Calculated properties

Q: What does DFT (PBE) give for orthorhombic AsTaO4 (#65)?
A: The unit-cell volume (12 atoms) is 148.6 Å³.

Q: What does r2SCAN meta-GGA give for NbMn2 (P63/mmc)?
A: The volume of the unit cell (Z = 4) is 176.2 Å³.

Q: What does r2SCAN+U give for cubic Cs2FeAlO4 (#216)?
A: The volume of the unit cell (Z = 4) is 583.0 Å³.

Q: What does DFT (PBE) give for tetragonal LiIrSn4 (#140)?
A: The volume of the conventional unit cell (Z = 4) is 514.6 Å³.